Computed values

orthorhombic AsCuPbS<sub>3</sub> (Pmn2<sub>1</sub>) | DFT (r2SCAN) | elastic constant (C11) 72.4 GPa | elastic constant (C12) 21.8 GPa | elastic constant (C13) 28.2 GPa | elastic constant (C22) 47.3 GPa | elastic constant (C23) 19.4 GPa | elastic constant (C33) 34.7 GPa